{"formula": "amorphous Si4O5N2", "case": "Ta on Si's site", "xc": "HSE06", "remark": "this method missed its lab check in oxides; a learned potential made the glass; HSE06 spreads holes too much in silica; often inside a band", "standard deviation over sites of the vertical charge transition level above the VBM, charge 0 to -1 [eV]": 0.15}